Calculated properties

## RuPrSi [P4/nmm], on the lattice of PrCoSi
PBEsol+DMFT results
electronic specific heat coefficient Cel/T: 5.589 mJ/(mol K²)

## PdGe2 [Fm-3m]
r2SCAN meta-GGA results
CV,m at 50 K: 29.7 J/(mol K)
CV,m at 100 K: 55.5 J/(mol K)
CV,m at 200 K: 69.0 J/(mol K)
CV,m at 298 K: 72.0 J/(mol K)
CV,m at 600 K: 74.1 J/(mol K)
CV,m at 1000 K: 74.7 J/(mol K)

## Si–Zr–O–N glass (33.5 at.% Si, 4.6 at.% Zr, 33.4 at.% O and 28.5 at.% N)
r²SCAN+rVV10 results
remark: a learned potential made the glass
vibrational entropy (300 K): 1.49 k_B per atom
ZPE: 104 meV atom⁻¹

## Al5Sc4Y [P4/mmm]
r2SCAN meta-GGA results
E above hull: 21 meV atom⁻¹
cohesive energy (E_coh): 4.28 eV atom⁻¹
DOS at the Fermi level: 0.38 per eV per atom
band-structure Sommerfeld coefficient γ_band: 8.9 mJ/(mol K²)
density: 3.36 g/cm³